DFT results

- CoAu₂Zn₈ (Immm): r2SCAN net spin moment 0.0 μB per atom
- InGa3PSb3 (P3m1), on the lattice of InGa3PAs3: PBEsol lowest optical phonon frequency at Γ (imaginary shown as negative) -32.94 1/cm
- Sr₂PbSiCl₂ (C2/c): r2SCAN volume 32 Å3/atom
- C₁₃H₁₆S₅ (P2₁): r²SCAN+rVV10 formation energy relative to the convex hull 154 meV/atom, crystal binding energy relative to isolated atoms 4.50 eV per atom, ρ 1.54 g/cm³
- RbLiPbO₃ (P2₁/m): r²SCAN+rVV10 volume 16 Å3/atom
- C5H8N2 (P21/c): r²SCAN+rVV10 shifted to the HSE06 gap refractive index nearly perpendicular to (100) at a wavelength of 589 nm 1.55, real part of the refractive index for E ∥ b at 589 nm 1.73, principal refractive index at 589 nm (axis inclined 6° to c) 1.76
- LaMgIn₃ (I4̄m2): r2SCAN La 5d projected DOS at the Fermi level (states/eV per La atom) 1.21, La 4f projected DOS at the Fermi level (states/eV per La atom) 0.21, In 5s projected DOS at the Fermi level (states/eV per In atom) 0.14, In 5p projected DOS at the Fermi level (states/eV per In atom) 0.30
- ThSe₃ (P2₁/m): r²SCAN+rVV10 and r²SCAN dimensionless Fröhlich coupling strength for electrons 1.16, e⁻ polaron binding energy 27 meV, electron polaron effective mass 0.61 m₀, effective longitudinal optical phonon frequency 22 meV
- Na₃Sc₃TiS₈ (R3̄m): HSE06 theoretical band-gap energy 2.0 eV
- TlPuVCl6 (P-31c): r²SCAN+U chlorine electric field gradient (V_zz) -5.79 ×10²¹ V/m², EFG asymmetry (Cl) 0.48, magnitude of the Cl quadrupole coupling constant 11.4 MHz, frequency of the uppermost Cl NQR line 5.94 MHz
- Li₆CuB₄O₁₀ (P1): r2SCAN single-crystal elastic constant C24 1.8 GPa, single-crystal elastic constant C25 -1.6 GPa, single-crystal elastic constant C26 -37.3 GPa, single-crystal elastic constant C34 -19.9 GPa, single-crystal elastic constant C35 6.4 GPa, single-crystal elastic constant C36 -6.9 GPa
- AuScS₂ (R3̄m): r²SCAN shifted to the HSE06 gap theoretical offset of the absorption onset above the band gap 0.96 eV, direct absorption onset at α = 10 μm⁻¹ 3.30 eV, direct optical absorption coefficient α at λ = 589 nm 0.00 per μm, ideal solar conversion efficiency of a 0.5 micron thick PV cell without phonon-assisted absorption 2.1 %
- Cu₂InGaSe₄ (I4̄): r2SCAN theoretical band-gap energy 1.4 eV
- ZnInAlTeSe₃ (P1), evaluated at temperature T = 600 K: r²SCAN+rVV10 κ_L,a 2.7 W/mK, lattice thermal conductivity along the b axis 2.6 W/mK, lattice thermal conductivity κ_l in the c direction 2.8 W/mK
- GaAlAsP (R3m), neutral phosphorus monovacancy, P-rich growth conditions: r2SCAN formation energy without structural relaxation 4.36 eV, change in net magnetic moment 1 μB
- BaRu₂Ge₂B (P4/mmm): r2SCAN Im ε_inter at ħω = 0.5 eV 17, Im ε_inter at ħω = 0.75 eV 25, Im ε_inter at ħω = 1 eV 22, Im ε_inter at ħω = 1.25 eV 22, Im ε_inter at ħω = 1.5 eV 23, Im ε_inter at ħω = 2 eV 13
- YTa₂O₆ (Pmc2₁), wavelength: 633, thickness: 10: r2SCAN minimum plasma energy over polarizations 0.24 eV, ratio of the second-largest to the largest principal plasma energy 0.81, photon-energy span of the optically clear window above the lowest-lying plasmon mode 3.01 eV, reflectance (633 nm) 6 %, localized surface plasmon resonance quality factor −ε_1/ε_2 at 633 nm 0.00, CIELAB lightness 25
- CaTe₂O₅ (C2/c): HSE06+BSE E_b (lowest direct exciton) 0.811 eV, lowest dipole-allowed exciton energy 3.685 eV, 589 nm refractive index with excitonic contributions included 2.215
- (010) Li₂BrI surface (Cm), 6.5 Å thick layer: HISS theoretical band-gap energy 5.9 eV
- Pt₃In contact on GaN(0001̄): r²SCAN with HSE06 band edges (remark: this method failed its lab check) Φ_Bn 1.92 eV, Φ_Bp 1.23 eV
- K₂ZnSb(SH)S₃ (P1̄), bromine dopant on a sulfur site, 2i site at (0.01, 0.8, 0.29): r²SCAN with HSE06 band edges (+1/0) charge transition level above the VBM 1.99 eV, donor ionization energy (+1/0) 1.70 eV, acceptor ionization energy (0/-1) 2.34 eV, (0/-1) charge transition level below the CBM 1.35 eV
- La3In on Ge(110): r²SCAN with HSE06 band edges (remark: this method failed its lab check) Φ_Bn 0.60 eV, Φ_Bp 0.05 eV
- LiInSe2 (Pna21), interstitial Se: DD-RSH-CAM (+2/+1) charge transition level above the VBM 0.79 eV, (+2/+1) charge transition level below the CBM 2.51 eV, (+1/0) charge transition level above the VBM 0.88 eV, donor ionization energy (+1/0) 2.43 eV, (0/-2) charge transition level above the VBM 2.99 eV, (0/-2) charge transition level below the CBM 0.32 eV
- Ca₂Ir₃CuSn₄ (P4̄m2): r2SCAN Im ε_inter at ħω = 0.5 eV 75, Im ε_inter at ħω = 0.75 eV 63, Im ε_inter at ħω = 1 eV 42, Im ε_inter at ħω = 1.25 eV 29, Im ε_inter at ħω = 1.5 eV 20, Im ε_inter at ħω = 2 eV 9.2